Calculated properties

When TaGeAs [P4/nmm] is calculated with r2SCAN meta-GGA, the net magnetization is 0.00 Bohr magnetons per atom.